First-principles data

Compound  Space group  System  Method  Remark  Result
Ag2BiSbSe4  Imma  interstitial H, in the growth that favours it most  r2SCAN with HSE06 band edges  -  formation energy with the Fermi level at midgap 1.66 eV
SrAg₂GaS₄  I-42m  -  r²SCAN  -  main component V_zz of the EFG tensor at Ag 10.5 ×10²¹ V/m²; EFG asymmetry parameter η at the Ag site 0.00; main component V_zz of the EFG tensor at Sr -3.02 ×10²¹ V/m²; EFG asymmetry parameter η at the Sr site 0.00; abs(C_Q) for Sr 22.2 MHz; highest nuclear quadrupole resonance frequency of strontium 3.71 MHz
KAlSeTe  I2₁2₁2₁  uniaxially strained by +3.6% along [010]  HSE  -  volume per atom 33 A^3/atom
TiMnIrNi  Pmmm  -  PBEsol+SOC  not the ground state  calculated band gap 0.0 eV
Sr₂MgIrO₆  Fm-3m  -  r²SCAN  -  electron effective mass m_n* (density of states) 1.5 m0; conduction band effective density of states N_c at 300 K 4.5e+19 per cm³; energy of the next same-spin conduction band above the lowest conduction band 0.59 eV; effective hole mass 1.9 m0; hole density-of-states effective mass 3.0 m0; effective density of states in the valence band at 300 K 1.3e+20 per cm³
CaFe₄P₂  P4₂/mnm  -  r²SCAN  -  total magnetic moment per atom 1.5 μB per atom
Zn₂Nb₂Se₅  P-3m1  -  r2SCAN+rVV10  -  mass per unit volume 6.64 g cm⁻³; energy above the convex hull of competing phases 187 meV/atom; cohesive energy 4.14 eV atom⁻¹; N(E_F) 0.20 per eV per atom
ZrTi₃S₈  R-3m  -  HSE  -  E_f -1.5 eV atom⁻¹